Simulation summary

compound & space group & theory & result \\
\hline
Cs$_{2}$MnNaO$_{4}$ & #11 & r²SCAN+U & nearest neighbours (Mn–O) 1.69 Å; nearest neighbours (Na–O) 2.32 Å; nearest neighbours (Cs–O) 3.04 Å \\
HfIr$_{2}$Sc & #139 & r2SCAN & nearest neighbours (Hf–Ir) 2.81 Å; nearest neighbours (Sc–Ir) 2.81 Å \\